First-principles data

Crystal	Space group	Functional	Result
BaInMoF6	P-3	r²SCAN+U shifted to the HSE06 gap	static refractive index n(0) 1.76; high-frequency dielectric constant 3.10; real refractive index (589 nm) 1.84; Δn(λ → ∞) 0.101; refractive-index anisotropy at 589 nm 0.210; Abbe number Vd 9.2
Rb3Ce2AcTe6	No. 12	r²SCAN+rVV10 shifted to the HSE06 gap	static refractive index n(0) 2.20; high-frequency dielectric constant 4.82; real refractive index (589 nm) 2.30; Δn(λ → ∞) 0.107; refractive-index anisotropy at 589 nm 0.138; photon energy hν at the 1 per micron onset of direct absorption 3.66 eV
CsLiThBr6	No. 163	r²SCAN+rVV10 shifted to the HSE06 gap	static refractive index n(0) 1.70; high-frequency dielectric constant 2.91; real refractive index (589 nm) 1.74; Δn(λ → ∞) 0.007; refractive-index anisotropy at 589 nm 0.008; Abbe number Vd 33
SrZrO2S	No. 99	r²SCAN shifted to the HSE06 gap	static refractive index n(0) 2.08; high-frequency dielectric constant 4.32; real refractive index (589 nm) 2.14; Δn(λ → ∞) 0.135; refractive-index anisotropy at 589 nm 0.162; Abbe number Vd 26
Cs2AgNbS4	Fddd	r²SCAN+rVV10 shifted to the HSE06 gap	static refractive index n(0) 2.17; high-frequency dielectric constant 4.72; real refractive index (589 nm) 2.32; Δn(λ → ∞) 0.122; refractive-index anisotropy at 589 nm 0.139; Abbe number Vd 9.3
Ti3SeBr4Cl3	No. 143	r²SCAN+U+rVV10 shifted to the HSE06 gap	static refractive index n(0) 2.18; high-frequency dielectric constant 4.73; real refractive index (589 nm) 2.38; Δn(λ → ∞) 0.135; refractive-index anisotropy at 589 nm 0.249; photon energy hν at the 1 per micron onset of direct absorption 2.38 eV
LiAgGa2Se4	No. 82	r²SCAN shifted to the HSE06 gap	static refractive index n(0) 2.48; high-frequency dielectric constant 6.14; real refractive index (589 nm) 2.70; Δn(λ → ∞) 0.015; refractive-index anisotropy at 589 nm 0.004; photon energy hν at the 1 per micron onset of direct absorption 2.42 eV
Ce3BeCrS7	No. 173	r²SCAN shifted to the HSE06 gap	static refractive index n(0) 2.49; high-frequency dielectric constant 6.20; real refractive index (589 nm) 3.00; Δn(λ → ∞) 0.032; refractive-index anisotropy at 589 nm 0.306; photon energy hν at the 1 per micron onset of direct absorption 2.12 eV